Computed values

1. Li4Br2IClF4 (space group Amm2): PBEsol lowest zone-centre optic mode frequency (negative when imaginary) -209.6 cm-1